Li$_{2}$Mg$_{4}$CoAu in No. 166, (11-20) slab, 4.5 Å thick film
functional: PBEsol
E$_{vac}$ − E$_{F}$: 3.6 eV

AgSn$_{2}$ in No. 225, (111) slab, 11.8 Å thick film
functional: PBE
E$_{vac}$ − E$_{F}$: 4.1 eV

LiLu$_{2}$Os in No. 225, (100) slab
functional: r²SCAN+rVV10
E$_{vac}$ − E$_{F}$: 3.2 eV

WIrO$_{4}$ in No. 14, (001) slab, 10.4 Å thick film
functional: PBEsol
E$_{vac}$ − E$_{F}$: 5.2 eV

ScB$_{2}$, (11-20)-oriented slab, around 11 angstroms thick, outermost scandium swapped out for zirconium
functional: PBEsol
E$_{vac}$ − E$_{F}$: 3.8 eV

Y$_{3}$Sn in No. 221, (111) slab
functional: PBE
E$_{vac}$ − E$_{F}$: 3.5 eV

HfZr in P-6m2, (11-20) surface, 4.8 Å film
functional: r²SCAN
E$_{vac}$ − E$_{F}$: 3.2 eV